DFT results

compound  space group  theory  average volume of palladium atoms by Bader partitioning [Å3]  average volume of silver atoms by Bader partitioning [Å3]  average volume of gold atoms by Bader partitioning [Å3]
Au$_{12}$AgPd$_{3}$  P4/mmm  DFT (r2SCAN)  15.3  15.1  17.5